crystal & space group & case & functional & remark & result \\
\hline
SrCaCoO4 & P-1 & - & r²SCAN+U & - & average volume per atom 15 Å^3/atom \\
film of orthorhombic CaPtO₃ (010) on rhombohedral RbPrSe₂ (0001) & - & - & r²SCAN+rVV10 with HSE06 band edges & 4f levels left out & valence band discontinuity ΔE_v (positive if higher in CaPtO₃) 0.282 eV; conduction band discontinuity ΔE_c (positive if higher in CaPtO₃) 0.876 eV \\
amorphous Ge23Se42Te35 & - & - & r²SCAN+rVV10 & a learned potential made the glass & density ρ 4.78 g/cm^3 \\
dihafnium nitride & P3̄m1 & - & r2SCAN & - & unscreened plasma frequency 4.2 eV; root-mean-square Fermi velocity 0.39 ×10⁶ m/s; electronic density of states N(E_F) for both spin directions 0.69 per eV per atom; electron–phonon coupling constant λ 0.59; transport electron-phonon coupling constant 0.66; energy below which phonons contribute 50% of the transport coupling constant λ_tr 16 meV \\
VPd7 & Fm-3m & - & MACE-MPA-0 (machine-learned potential) & - & shear modulus (VRH average) 62.33 GPa; VRH Young's modulus 165.8 GPa; elastic modulus C11 207.4 GPa; elastic modulus C12 139.7 GPa; elastic modulus C44 93.75 GPa; polycrystalline Poisson's ratio ν (Hill average) 0.330 \\
bismuth zinc vanadium oxide (BiZn₂VO₆) & P1̄ & - & r2SCAN & - & 45 component of the elastic stiffness tensor in Voigt notation 2.7 GPa; 46 component of the elastic stiffness tensor in Voigt notation 0.0 GPa; 56 component of the elastic stiffness tensor in Voigt notation -3.6 GPa \\
intermetallic Cr₆Pt & C2/m & - & r2SCAN & - & max. atomic moment 2.96 μ_B; μ_0M 0.00 T; unsigned degree of spin polarisation at E_F 0.00 % \\
film of orthorhombic GdScO₃ (100) on cubic GaP (110) & - & - & r²SCAN+rVV10 with HSE06 band edges & 4f levels left out & valence band discontinuity ΔE_v (positive if higher in GdScO₃) -2.60 eV; conduction band discontinuity ΔE_c (positive if higher in GdScO₃) 1.47 eV \\
KCoRuCl6 & C2 & - & r²SCAN+U+rVV10 & - & largest sphere-integrated spin magnetisation 2.67 μ_B \\
Tl6PuO12 & R-3 & - & r2SCAN & - & average volume per atom 14 Å^3/atom \\
double perovskite LiSm₂OsO₆ & - & - & r²SCAN and HSE06 & - & frequency of the strongest IR mode 309 cm⁻¹; infrared intensity I_IR of the strongest IR-active phonon 1022 km/mol; total integrated IR intensity 8926 km/mol; highest infrared-active longitudinal optical mode frequency 701 cm⁻¹ \\
calcium lanthanum oxide (CaLaO₂) & P3̄m1 & - & r2SCAN & - & average volume per atom 15 Å^3/atom \\
strontium telluride (Sr₄Te₃) & R3̄m & +2% uniaxial strain along [11-20] & PBEsol & - & average volume per atom 40 Å^3/atom \\
Mg2PbS3 & P-3m1 & - & PET-OMAD-S (machine-learned potential) & - & min. optical phonon freq. at Γ (imag. as negative) 72.35 cm⁻¹; mean phonon thermal conductivity κ_ph at a temperature of 300 K 2.391 W/m-K; κ_L (⊥ c, 300 K) 2.591 W/m-K; c-axis lattice thermal conductivity at room temperature 1.990 W/m-K; isotopically pure lattice thermal conductivity κ_pure at room temperature, averaged over x, y and z 2.407 W/m-K \\
intermetallic V₂Ni₉Ag & P4/mmm & - & r2SCAN & - & unscreened Drude plasma energy 2.54 eV; smallest principal Drude plasma energy ħω_p 1.52 eV; first (lowest) plasmon energy 10.71 eV; −ε_1/ε_2 at 633 nm 0.28; α_s (opaque sample) 30 %; light transmittance τ_v of a 10 nm layer 10 % \\
V2Si2O7 & P-1 & - & r²SCAN+U & - & compression modulus 175 GPa \\